Calculated properties

* sodium ozonide (NaO₃) (space group P2₁): optB88-vdW conventional cell volume (8 atoms) 107.2 Å³
* ZnHgCd₃Te₅ (space group Cm): Stillinger-Weber (force field) conventional cell volume 654.5 Å³, number of formula units Z 2
* ZrInSbO₆ (space group P2₁): r2SCAN+rVV10 conventional cell volume 213.7 Å³, number of formula units Z 2
* Nb4CuAg (space group P4mm): PET-OMAD-S (machine-learned potential) conventional cell volume 98.92 Å³, number of atoms in the cell 6, volume per atom 16.49 Å³